| Formula | Symmetry | Functional | Result |
|---|---|---|---|
| HoCuSi | P63/mmc | DFT-PBE | unit cell volume 110.4 Å³; number of atoms in the cell 6 |
| TlFeS2 | C2/m | DFT (r2SCAN) | unit cell volume (16 atoms) 392.8 Å³; volume per atom 24.55 Å³ |